HfMo2O8 (hafnium molybdate) (space group P-3m1, no. 164), n-type carriers by HSE06 + SOC → maximum PF/τ at 300 K 9.7 ×10¹⁰ W/(m K² s), maximum PF/τ at 600 K 28 ×10¹⁰ W/(m K² s), maximum PF/τ at 900 K 44 ×10¹⁰ W/(m K² s)
AuGa5Te8 (space group C2, no. 5), n-type carriers by HSE06 + SOC → peak thermoelectric power factor per relaxation time at 300 K for a thermopower magnitude of 100 μV/K or more 2.9 ×10¹⁰ W/(m K² s)